Calculated properties

Crystal; Space group; System; Method; Remark; Result
GeLa₄PS₂; P2/m; -; r2SCAN+rVV10; metallic, and in good metals electrons carry most of the heat; "bulk over shear modulus 1.69; longitudinal sound speed 4.94 km/s; transverse sound speed 2.84 km/s; mean sound speed 3.15 km/s; Debye temperature 311 K; minimum lattice thermal conductivity 0.65 W/(m K)"
AuBa₆PdRh₂; R3; -; r2SCAN; -; states at Fermi level with spin-orbit coupling 0.67 per eV per atom
In₃Sn(001); P4/mmm; outermost layer InSn, subsurface 2 In and, on the other side, outermost layer 2 In, subsurface InSn; r2SCAN; -; "mean surface energy 0.40 J/m²; mean tensile surface stress averaged over directions 1.4 N/m"
Ba₂Eu₂O₈PtZn; Pnma; -; r2SCAN; -; "sizes of spin moments (with spin-orbit coupling, Eu) 5.93 μB; net spin moment (with spin-orbit coupling) 11.96 μB per formula unit"